We ran r2SCAN+rVV10 with HSE06 band edges on Al on Mg's site in MgMoTeO6 (P21212) (remark: further charges may be stable) and found that its zero-phonon line (ZPL) for hole capture at q = 0 is 3.18 eV, its relaxation energy for hole capture in charge state 0 is 1.02 eV, its average vibrational quantum for hole capture by a center of charge 0 is 69 meV, its lower limit of the Huang-Rhys parameter for hole capture at q = 0 is 14.7, its classical hole capture barrier (q = 0) is 1.14 eV and its emission peak energy for radiative hole capture in charge state 0 is 2.15 eV.